Simulation summary

[DFT-r2SCAN] tetragonal ScFe3Rh4 [P4/mmm]: ρλ figure of merit along the worst transport axis = 15.6 ×10⁻¹⁶ Ω m², transport spin polarisation = 29 %